First-principles data

triclinic Cd2ZnC10N4O8H14Cl4 (#2); DFT-r2SCAN; conventional cell volume 531.8 Å³; number of formula units Z 1
(NH4)6Tl3Mg8RuF27 (R-3); DFT-HSE06; unit cell volume (hexagonal axes, Z = 3) 1857 Å³
cubic LiAg2Sn (#221); DFT-r2SCAN; unit-cell volume 290.7 Å³; number of atoms in the cell 16; volume per atom 18.17 Å³
LiCoP3O9 (P1); r2SCAN+U; volume of the conventional unit cell (Z = 4) 621.0 Å³; volume per atom 11.09 Å³
BaSrTi2O6 (R3m); DFT-PBE; unit-cell volume (hexagonal axes, 30 atoms) 388.0 Å³; volume per atom 12.93 Å³
tetragonal BaMgGa3 (#119); MACE-MPA-0 (machine-learned potential); volume of the unit cell 243.8 Å³; number of atoms in the cell 10; volume per atom 24.38 Å³
monoclinic NiAu11Tl5GeAs4P8 (#6); DFT (LDA); unit cell volume 611.7 Å³; number of formula units Z 1
tetragonal SiGe (#119); DFT-PBEsol; volume of the conventional unit cell 66.78 Å³; number of formula units Z 2